Calculated properties

## NiCrTiS4 (Imma)
r2SCAN results
remark: without LO-TO splitting
highest Γ-point phonon frequency: 397 cm^-1

## cubic Hf3N4, [110] axis strained by +3%, remaining dimensions unchanged
PBEsol results
remark: without LO-TO splitting
highest Γ-point phonon frequency: 666 cm^-1

## ZnInAlS4 (I-4), +1.5% biaxial strain in the (100) plane
PBEsol results
remark: without LO-TO splitting
highest Γ-point phonon frequency: 435 cm^-1

## ordered In2Sn0.5Ge0.5Se4 (R3m)
r2SCAN+rVV10 results
remark: has imaginary modes; without LO-TO splitting
highest Γ-point phonon frequency: 191 cm^-1

## ordered ZnGeP1.5Sb0.5 (C2), [010] axis strained by -3.6%, remaining dimensions unchanged
r2SCAN results
remark: without LO-TO splitting
highest Γ-point phonon frequency: 388 cm^-1

## CaLaPdGa (F-43m)
HSE06 results
remark: without LO-TO splitting
highest Γ-point phonon frequency: 178 cm^-1

## TeAsF (P3m1)
PET-MAD-S 1.6+D3(BJ) (machine-learned potential) results
remark: doubtful: it relaxed to a cell whose proportions differ from the given one's by over 8%; without LO-TO splitting
highest Γ-point phonon frequency: 246 cm^-1

## ordered CdS0.6Se0.4 (I-4m2), -2% strain applied along the [001] axis
r2SCAN results
remark: without LO-TO splitting
highest Γ-point phonon frequency: 277 cm^-1

## Zr8Co2NiPt (P422)
PET-OMat-S (machine-learned potential) results
remark: without LO-TO splitting
highest Γ-point phonon frequency: 204 cm^-1

## TlAlO2 (Fd-3m)
r2SCAN results
remark: has imaginary modes; without LO-TO splitting
highest Γ-point phonon frequency: 964 cm^-1

## Ag2AuVS4 (I-42m)
r2SCAN results
remark: has imaginary modes; without LO-TO splitting
highest Γ-point phonon frequency: 434 cm^-1

## GdBi4O8 (Cm)
r2SCAN results
remark: has imaginary modes; without LO-TO splitting
highest Γ-point phonon frequency: 531 cm^-1